Computed values

Within LDA, PbO (space group Pmn21) (remark: doubtful) is found to have a unit-cell volume (4 atoms) of 70.47 Å³ and a volume per atom of 17.62 Å³. Sr2AlSbO6 (space group R-3) was studied in r²SCAN, where its unit-cell volume (hexagonal axes) equals 351.9 Å³ and its number of formula units Z equals 3. AuCuCd2Pb2 (space group F222) was studied in GGA-PBE, where its unit-cell volume (Z = 4) equals 555.0 Å³. Within r²SCAN, CaAuBi (space group P6_3mc) is found to have a unit-cell volume of 157.2 Å³ and a number of atoms in the cell of 6. Within GGA-PBE, CsSn2Ta3O10 (space group Amm2) is found to have a unit-cell volume of 502.4 Å³ and a number of atoms in the cell of 32. Within GGA-PBEsol, Al2Ga2PAs2Sb (space group P2) is found to have a unit-cell volume of 188.3 Å³ and a number of formula units Z of 1. Within MS-B86bl, RhCuAl4 (space group P3m1) is found to have a unit-cell volume (Z = 1) of 89.70 Å³ and a volume per atom of 14.95 Å³. Within SevenNet-0 (machine-learned potential), La2IrCuC (space group P4/mmm) is found to have a unit-cell volume (Z = 1) of 111.5 Å³. ZrNb2Al4 (space group I4/mmm) was studied in r²SCAN, where its unit-cell volume equals 245.3 Å³ and its number of atoms in the cell equals 14. Within N12-SX, YNaSTe (space group R3m) is found to have a unit-cell volume (hexagonal axes) of 329.7 Å³ and a number of atoms in the cell of 12. ScInTe3 (space group Cmc2_1) was studied in r²SCAN+rVV10, where its unit-cell volume equals 660.2 Å³ and its number of atoms in the cell equals 20. YZrAg4 (space group Cmmm) was studied in PET-OMat-S (machine-learned potential), where its unit-cell volume equals 245.1 Å³ and its number of atoms in the cell equals 12.